{"compound": "UZrN2", "space_group": "R-3m", "method": "r2SCAN", "sizes of spin moments (with spin-orbit coupling, U) [μB]": 1.51, "net spin moment (with spin-orbit coupling) [μB per formula unit]": 1.98}
{"compound": "silver ruthenium chloride (AgRuCl4)", "space_group": "P-1, triclinic", "method": "r2SCAN+rVV10", "energy above hull [meV/atom]": 24, "cohesive energy [eV/atom]": 3.27, "density [g/cm³]": 4.35}
{"compound": "β-gallium(III) oxide", "space_group": "C2/m, monoclinic", "system": "O self-interstitial", "method": "HSE06", "remark": "further charges may be stable", "transition level above valence band (+3/+2) [eV]": 0.35, "transition level below conduction band (+3/+2) [eV]": 3.86, "transition level above valence band (+2/+1) [eV]": 0.43, "transition level below conduction band (+2/+1) [eV]": 3.78, "transition level above valence band (+1/0) [eV]": 1.22, "transition level below conduction band (+1/0) [eV]": 2.99}
{"compound": "high-pressure uranium(VI) oxide (100) surface", "system": "13.0 Å thick layer", "method": "HISS", "surface electron affinity [eV]": 3.90}
{"compound": "potassium sodium cadmium hydride (KNa2CdH5)", "space_group": "Immm, orthorhombic", "method": "WC", "computed smallest direct gap [eV]": 1.780}
{"compound": "lithium bismuth copper oxide (LiBiCu2O4)", "space_group": "P4/nmm, tetragonal", "method": "HSE06", "sizes of the largest moments within atomic spheres (Cu) [μB]": 0.70, "sizes of the largest moments within atomic spheres (O) [μB]": 0.12}
{"compound": "gallium selenide (GaSe)", "space_group": "C2/m, monoclinic", "system": "substitutional N impurity at the Se site, Wyck. 4i, x/a = 0.34, y/b = 0, z/c = 0.32", "method": "r2SCAN+rVV10 with HSE06 band edges", "emission width at 300 K (electron capture at charge 0) [eV]": 0.30}
{"compound": "K2Cu3Se4O12", "space_group": "P-1, triclinic", "system": "temperature: 300", "method": "r2SCAN+U", "share of the heat-carrying phonons' scattering that is by four-phonon collisions at 300 K by the Boltzmann equation in r2SCAN+U [%]": 22.0, "free path beyond which half of the heat is carried at 300 K by the Boltzmann equation in r2SCAN+U [nm]": 11.1}
{"compound": "Ca4LaZn5", "space_group": "P4/mmm", "method": "r2SCAN", "magnon bandwidth [meV]": 231}
{"compound": "Fm-3m SrSe(100) on P4/ncc Sr3SiO5(101)", "method": "r2SCAN+rVV10", "work of separation [J/m²]": 0.796, "shortest distance across [Å]": 2.35, "interface dipole [eV]": 0.318}
{"compound": "MnIr", "space_group": "P-6m2", "method": "r2SCAN", "bulk modulus [GPa]": 204}
{"compound": "LaPdGa", "space_group": "Imm2", "method": "HISS", "computed band gap [eV]": 0.00}